Simulation summary

Q: What does r2SCAN+SOC give for tetragonal Ca2PtAu (space group P4/mmm, no. 123)?
A: The unit cell volume is 88.19 Å³ and the number of formula units Z is 1.

Task: estimate the SevenNet-l3i5 (machine-learned potential) result for tetragonal LaCo2As2 (space group I4/mmm, no. 139).
Answer: volume of the conventional unit cell 174.1 Å³ and number of formula units Z 2

Q: What does r2SCAN+U+rVV10 give for hexagonal molybdenum tribromide (MoBr3) (space group P6_3/mcm, no. 193)?
A: The unit cell volume is 239.4 Å³ and the number of formula units Z is 2.

Task: estimate the r2SCAN+rVV10 result for tetragonal La2SbN (space group P4/nmm, no. 129).
Answer: unit cell volume (8 atoms) 214.6 Å³

Q: What does LDA give for orthorhombic GaVSe4 (space group Pnc2, no. 30)?
A: The unit cell volume is 238.6 Å³ and the number of formula units Z is 2.

Task: estimate the GGA-PBEsol result for monoclinic ordered Mg0.25Zn0.5Hg0.25S0.25Te0.75 (space group Pm, no. 6).
Answer: unit cell volume (8 atoms) 226.9 Å³

Task: estimate the GGA-PBE result for orthorhombic ordered AlP0.5As0.25Sb0.25 (space group Pmm2, no. 25).
Answer: unit-cell volume 188.9 Å³, number of atoms in the cell 8 and volume per atom 23.61 Å³

Task: estimate the r²SCAN result for trigonal TlNiAlF6 (space group P312, no. 149).
Answer: unit-cell volume (9 atoms) 137.3 Å³

Q: What does SevenNet-0 (machine-learned potential) give for Cs2CuGaCl6 (space group Fm-3m)?
A: The volume of the conventional unit cell is 1040 Å³ and the number of atoms in the cell is 40.

Q: What does SevenNet-l3i5 (machine-learned potential) give for Hf4ZrCu (space group P4/mmm)?
A: The unit-cell volume is 125.0 Å³, the number of atoms in the cell is 6 and the volume per atom is 20.83 Å³.

Q: What does LDA give for trigonal ZrSe2O6 (space group P-3m1, no. 164)?
A: The unit cell volume (9 atoms) is 133.8 Å³.

Q: What does GFN1-xTB (tight binding) give for W2S3Se (space group Cm)?
A: The unit cell volume is 207.1 Å³, the number of formula units Z is 2 and the volume per atom is 17.26 Å³.

Task: estimate the r²SCAN result for TiRh2Zn (space group Fm-3m).
Answer: unit-cell volume 221.0 Å³ and number of formula units Z 4

Task: estimate the r²SCAN result for orthorhombic La3AuO (space group Pnma, no. 62).
Answer: volume of the conventional unit cell (Z = 4) 510.6 Å³

Q: What does r²SCAN give for MgAl2 (space group I41/amd)?
A: The volume of the conventional unit cell (Z = 8) is 428.2 Å³.

Q: What does GGA-PBEsol give for trigonal BaGa2H2 (space group P-3m1, no. 164)?
A: The unit cell volume (5 atoms) is 83.14 Å³.